Calculated properties

PBE predicts that CaF2-type NiSi2 has a volume of the unit cell (Z = 4) of 161.4 Å³.